HSE03 predicts that Ca₄GeN₄Rh₄Si₂Sn (Pm) has a cell volume V of 266.2 Å³, a number of formula units Z of 1 and a volume per atom of 16.64 Å³.